vdW-DF-C09 gives Al2CuPt [P-6m2] a unit-cell volume (4 atoms) of 57.56 Å³.
r²SCAN predicts that Cr2GaN [P63/mmc] has a unit cell volume (Z = 2) of 93.04 Å³.
LDA gives Cu6La4MnS10 [P-1] a cell volume (21 atoms) of 377.2 Å³.
SevenNet-0 (machine-learned potential) gives NScSnTi [P-6m2] a volume of the conventional unit cell (8 atoms) of 127.8 Å³.
r2SCAN+D3(BJ) gives Li4MgP2 [Cmmm] a volume of the conventional unit cell of 222.0 Å³, a number of atoms in the cell of 14 and a volume per atom of 15.86 Å³.
r²SCAN gives SrCaYTaO6 [P-1] a cell volume V (20 atoms) of 272.0 Å³.
GGA-PBEsol predicts that rock-salt InN [Fm-3m] has a conventional cell volume (8 atoms) of 99.93 Å³.
LDA gives A15 Nb3Sn [Pm-3n] a unit cell volume (Z = 2) of 141.4 Å³.
SOGGA predicts that Cu2RuW [I4/mmm] has a unit cell volume of 103.4 Å³ and a number of formula units Z of 2.
HSE06 gives AsPSnZn [I212121] a unit-cell volume (Z = 4) of 385.7 Å³ and a volume per atom of 24.10 Å³.
r2SCAN+U gives BiO6PbPu [P-31c] a volume of the unit cell (18 atoms) of 295.9 Å³ and a volume per atom of 16.44 Å³.
r²SCAN predicts that InLa2PbPt4 [P-3m1] has a unit cell volume (Z = 1) of 179.3 Å³.
LDA predicts that Hf2S4SeTeZr [Cm] has a unit-cell volume (18 atoms) of 416.7 Å³.
r²SCAN gives Mo26Sb [Im-3m] a unit cell volume (54 atoms) of 852.7 Å³.
LDA gives Cl2PdS2 [C2/m] a volume of the unit cell (Z = 2) of 193.4 Å³.
r2SCAN+U predicts that Cr2O8PaTi [I-4m2] has a unit cell volume of 287.0 Å³, a number of formula units Z of 2 and a volume per atom of 11.96 Å³.
r²SCAN gives cubic perovskite BRh3Sc a unit cell volume of 68.50 Å³ and a number of atoms in the cell of 5.
r²SCAN predicts that Al4O3N2 [Cc] has a cell volume V of 409.7 Å³ and a number of formula units Z of 4.
r²SCAN gives Rh3Pt [I4/mmm] a cell volume (8 atoms) of 112.8 Å³ and a volume per atom of 14.10 Å³.
PET-OMAD-S (machine-learned potential) gives rock-salt TiB [Fm-3m] a unit cell volume of 90.49 Å³, a number of formula units Z of 4 and a volume per atom of 11.31 Å³.
r²SCAN gives CuNi14W [P4/mmm] a unit cell volume (16 atoms) of 173.8 Å³.
r²SCAN predicts that Al3Au2NiPd3 [I4mm] has a unit cell volume (18 atoms) of 260.3 Å³ and a volume per atom of 14.46 Å³.
r2SCAN+rVV10 gives AuInS2 [Pnma] a unit-cell volume (Z = 4) of 388.0 Å³.
vdW-DF-cx predicts that Rb2LiIrO6 [Fm-3m] has a unit cell volume of 548.1 Å³, a number of atoms in the cell of 40 and a volume per atom of 13.70 Å³.
GGA-PBE predicts that S3SbTl3 [R3m] has a cell volume (hexagonal axes, 21 atoms) of 639.0 Å³.
HSE06 gives AlIrRuTi [F-43m] a volume of the conventional unit cell (16 atoms) of 220.1 Å³ and a volume per atom of 13.75 Å³.
GGA-PBE predicts that GaY3N4 [P3m1] has a volume of the conventional unit cell of 133.0 Å³ and a number of formula units Z of 1.
HISS predicts that Bi2ScSi2Zr [P4mm] has a unit cell volume (Z = 1) of 128.8 Å³ and a volume per atom of 21.47 Å³.
r2SCAN+U gives F7Pu2Rb [Cmmm] a cell volume V of 400.6 Å³ and a number of atoms in the cell of 20.
GGA-PBEsol predicts that C5Si4Ti [Cm] has a volume of the conventional unit cell (20 atoms) of 216.4 Å³ and a volume per atom of 10.82 Å³.
PET-OMAD-S (machine-learned potential) predicts that cubic Li3Bi [Fm-3m] has a volume of the unit cell (Z = 4) of 294.1 Å³.
SevenNet-l3i5 (machine-learned potential) predicts that Al3Co4Si [R3] has a conventional cell volume (hexagonal axes) of 286.2 Å³, a number of atoms in the cell of 24 and a volume per atom of 11.92 Å³.